First-principles data

According to r2SCAN+rVV10, Ge3AsP2 in C2/m, #12 has a germanium 4s occupation number per atom of 1.3, a centroid of the occupied Ge 4s PDOS (E_VBM = 0) of -9.69 eV, a germanium 4p occupation number per atom of 2.5, an arsenic 4s occupation number per atom of 1.7, a centroid of the occupied As 4s PDOS (E_VBM = 0) of -10.72 eV and an arsenic 4p occupation number per atom of 3.4.

At the DFT-r2SCAN level, WPd2Cu in P4/mmm, #123 shows an electronic density of states N(EF) with SO coupling of 0.47 per eV per atom.